Crystal	Space group	Case	Method	Remark	Result
Mg$_3$S$_2$Se	No. 71	-	r²SCAN	-	lowest zone-centre optic mode frequency (negative when imaginary) 126.3 cm-1; mean linear thermal expansivity at 300 K 15.73 ppm/°C; macroscopic Grüneisen parameter at 300 K 1.740; molar heat capacity at constant pressure and 300 K 140.40 J/(mol K); entropy at 298.15 K 165.90 J/(mol K)
Pt$_2$Cr	No. 8	in the CrIr$_2$ lattice	PBEsol+DMFT	-	Sommerfeld coefficient γ 14.727 mJ/(mol K²)
HgV	No. 166	-	PBEsol+DMFT	not the ground state	Sommerfeld coefficient γ 27.16 mJ/(mol K²)
fergusonite yttrium orthoniobate (YNbO4)	-	-	r²SCAN, quasi-harmonic to first order, at constant pressure, with the electrons' part, if any	-	r2SCAN isobaric heat capacity at 300 K 115.2 J/(mol K)
chalcopyrite BeSiP$_2$	-	-	PET-OMAD-S (machine-learned potential)	-	mean linear thermal expansivity at 300 K 3.058 ppm/°C; macroscopic Grüneisen parameter at 300 K 0.453; molar heat capacity at constant pressure and 300 K 75.36 J/(mol K); entropy at 298.15 K 68.96 J/(mol K)
WHo$_6$O$_{12}$	No. 148	-	r²SCAN, harmonic, at constant volume	-	lattice specific heat at 298 K in the harmonic approximation (r2SCAN) 374 J/(mol K)
PtNb	No. 129	-	PBEsol+DMFT	-	Sommerfeld coefficient γ 3.442 mJ/(mol K²)
CuAu2AsO4	P1	-	self-consistent phonons (a learned potential corrected by r²SCAN, on DFT's structure as the potential relaxed it when warm)	relaxed again to an a axis 8% shorter than its try's	lattice vibrational entropy at T = 300 K (SCPH, ML force field corrected to r2SCAN) 232.0 J/(mol K); F$_{vib}$(300 K, SCPH, r2SCAN-corrected MLIP) 6.9 meV atom⁻¹; anharmonicity measure σ at 300 K from SCPH with an r2SCAN-corrected potential 0.26
AlGaMg$_2$	No. 123	-	r²SCAN	-	energy above hull (E$_{hull}$) 59 meV atom⁻¹; cohesive energy per atom 2.52 eV per atom; N(E$_F$) 0.35 per eV per atom; unrenormalized Sommerfeld coefficient γ$_0$ 3.28 mJ/(mol K²); crystal density 3.25 g cm⁻³
IrLa$_2$Cl	No. 166	-	r²SCAN+rVV10	-	energy above hull (E$_{hull}$) 0.0 meV atom⁻¹; cohesive energy per atom 5.86 eV per atom; N(E$_F$) 0.33 per eV per atom; unrenormalized Sommerfeld coefficient γ$_0$ 3.08 mJ/(mol K²); crystal density 7.51 g cm⁻³; energy of formation including the spin-orbit interaction -1.498 eV per atom
CdLuAsSe	No. 156	-	r²SCAN+rVV10, harmonic, at constant volume	-	lattice specific heat at 298 K in the harmonic approximation (r2SCAN) 96.4 J/(mol K)
TiCd2	P6/mmm	-	PBEsol+DMFT	-	Sommerfeld coefficient γ 14.568 mJ/(mol K²)